First-principles data

Task: estimate the DFT (r2SCAN) result for TiPd6Pt (space group P4/mmm, tetragonal).
Answer: energy above hull 63 meV/atom, cohesive energy 4.73 eV/atom, states at Fermi level 0.95 per eV per atom, unenhanced Sommerfeld coefficient 17.92 mJ/(mol K²), density 12.28 g/cm³ and formation energy with spin-orbit coupling -0.360 eV/atom

Q: What does DFT (r2SCAN) give for V3Fe (space group P4/mmm, tetragonal)?
A: The energy above hull is 0.0 meV/atom, the cohesive energy is 4.75 eV/atom, the states at Fermi level is 0.65 per eV per atom, the unenhanced Sommerfeld coefficient is 6.12 mJ/(mol K²) and the density is 6.80 g/cm³.

Q: What does DFT (r2SCAN) give for HfZrPt4Zn2 (space group P4/mmm, tetragonal)?
A: The energy above hull is 25 meV/atom, the cohesive energy is 5.67 eV/atom, the states at Fermi level is 0.12 per eV per atom, the unenhanced Sommerfeld coefficient is 2.32 mJ/(mol K²), the density is 15.3 g/cm³ and the formation energy with spin-orbit coupling is -0.943 eV/atom.

Task: estimate the DFT (r2SCAN) result for SrPdSn2Ge (space group I4mm, tetragonal).
Answer: energy above hull 0.0 meV/atom, cohesive energy 3.84 eV/atom, states at Fermi level 0.30 per eV per atom, unenhanced Sommerfeld coefficient 3.55 mJ/(mol K²), density 6.90 g/cm³ and formation energy with spin-orbit coupling -0.581 eV/atom

Q: What does DFT (r2SCAN) give for La5ZnAl4 (space group P4/mmm, tetragonal)?
A: The energy above hull is 71 meV/atom, the cohesive energy is 3.92 eV/atom, the states at Fermi level is 0.62 per eV per atom, the unenhanced Sommerfeld coefficient is 14.5 mJ/(mol K²) and the density is 5.24 g/cm³.

Task: estimate the DFT (r2SCAN) result for Ti2CrIr2CuAl2 (space group P-4m2, tetragonal).
Answer: energy above hull 0.0 meV/atom, cohesive energy 5.52 eV/atom, states at Fermi level 0.24 per eV per atom, unenhanced Sommerfeld coefficient 4.56 mJ/(mol K²), density 9.64 g/cm³ and formation energy with spin-orbit coupling -0.742 eV/atom

Q: What does DFT (r2SCAN) give for NiCrTiS4 (space group Imma, orthorhombic)?
A: The energy above hull is 4 meV/atom, the cohesive energy is 4.64 eV/atom, the states at Fermi level is 0.12 per eV per atom, the unenhanced Sommerfeld coefficient is 1.89 mJ/(mol K²) and the density is 3.97 g/cm³.

Task: estimate the DFT (r2SCAN) result for Au7Zn2Al (space group C2/c, monoclinic).
Answer: energy above hull 12 meV/atom, cohesive energy 3.25 eV/atom, states at Fermi level 0.26 per eV per atom, unenhanced Sommerfeld coefficient 6.1 mJ/(mol K²), density 15.33 g/cm³ and formation energy with spin-orbit coupling -0.206 eV/atom